Computed values

Calculations on CaGa4P4S in R3m with PET-MAD-S 1.6 (machine-learned potential) yield a lowest zone-center optical phonon frequency (negative if imaginary) of -27.89 cm-1.

Calculations on RhCu in R-3m with r²SCAN yield a mean Bader atomic volume of rhodium of 14.6 Å^3 and a mean Bader atomic volume of copper of 11.0 Å^3.

Measurements on Ge2Sb2Te5 (P-3m1) find a formation enthalpy of -96.16 kJ/mol (layered tetradymite-like, 298 K, silver-saturated, extrapolated from 455-505 K, EMF of galvanic cells). With r²SCAN+D4, we obtain for hexagonal Ge2Sb2Te5 in P-3m1 an enthalpy of formation of -0.1 eV atom⁻¹.

Calculations on Ba8Ni2Au in C2/m with r²SCAN yield a volume of 49 Å3/atom.

Calculations on PaZrI6 in P-31m with r²SCAN+rVV10 yield a per-atom electron population of the occupied Pa(6d) states of 2.5, a per-atom electron population of the occupied Pa(5f) states of 1.9, a band center ε_5f − E_VBM of occupied Pa states of -0.82 eV, a per-atom electron population of the occupied Zr(4d) states of 2.9, a band center ε_4d − E_VBM of occupied Zr states of -3.09 eV and a per-atom electron population of the occupied I(5p) states of 5.2.

Calculations on the (001) Ba2CrO4 surface in P21/c (Ba-terminated, with O, pattern: 2 of 2 that end so beneath) with r²SCAN+U yield an E_surf of 0.6 J m-2.

Calculations on Ta2PtC in R-3m with r²SCAN yield an elastic tensor component C11 of 364 GPa, an elastic tensor component C12 of 212 GPa, an elastic tensor component C13 of 201 GPa, an elastic tensor component C33 of 471 GPa, an elastic tensor component C44 of 107 GPa and an elastic tensor component C14 of 49.5 GPa.

With r²SCAN, we obtain for Nb3InSn in P21/m a density of states at the Fermi level of 0.48 per eV per atom.

With HSE06, we obtain for Sr2CuWO6 in C2/m a calculated electronic band gap of 3.2 eV.

With r²SCAN, we obtain for CaMg2Sn2 in I4/mmm a ⟨q_Bader⟩(Ca) of 1.43 e, a ⟨q_Bader⟩(Mg) of 1.47 e and a ⟨q_Bader⟩(Sn) of -2.19 e.

Calculations on LaNi2Si2 in I4/mmm with r²SCAN yield an interband ε_2 at 0.5 eV of 53, an interband ε_2 at 0.75 eV of 28, an interband ε_2 at 1 eV of 16, an interband ε_2 at 1.25 eV of 13, an interband ε_2 at 1.5 eV of 8.8 and an interband ε_2 at 2 eV of 12.

With r²SCAN+rVV10, we obtain for Ag6Br5Cl in P3m1 a density of states effective mass for electrons of 0.29 m0, a N_c at 300 K of 4e+18 cm^-3, an energy difference between the first and second conduction bands of 0.57 eV, a valence-band hole effective mass of 3.4 m0, an effective hole mass for density of states calculations of 4.0 m0 and a valence band effective density of states N_v at 300 K of 2e+20 cm^-3.

Calculations on Sr12Al14O33 in I-4 with r²SCAN yield an enthalpy of formation of -3.3 eV atom⁻¹.

With r²SCAN, we obtain for 6H hexagonal perovskite Ba3SrTa2O9 a ⟨q_Bader⟩(Ba) of 1.60 e, a ⟨q_Bader⟩(Sr) of 1.62 e, a ⟨q_Bader⟩(Ta) of 2.91 e and a ⟨q_Bader⟩(O) of -1.36 e.

With r²SCAN, we obtain for Sr2MgS3 in Pnma a density of states effective mass for electrons of 0.51 m0, a N_c at 300 K of 9.3e+18 cm^-3, an energy difference between the first and second conduction bands of 0.16 eV, a valence-band hole effective mass of 1.1 m0, an effective hole mass for density of states calculations of 1.2 m0 and a valence band effective density of states N_v at 300 K of 3.5e+19 cm^-3.

With r²SCAN, we obtain for CaMg9Zn3 in C2/m a mean Bader atomic volume of calcium of 16.8 Å^3, a mean Bader atomic volume of magnesium of 12.5 Å^3 and a mean Bader atomic volume of zinc of 47.5 Å^3.